First-principles data

Task: estimate the r2SCAN result for CeHgPd in P$\bar{6}$2m, no. 189.
Answer: shortest Pd–Hg distance 2.84 Å and shortest Ce–Pd distance 3.10 Å

Q: What does r2SCAN+rVV10 give for KNdSiS4 in P21?
A: The shortest Si–S distance is 2.09 Å, the shortest Nd–S distance is 2.85 Å and the shortest K–S distance is 3.21 Å.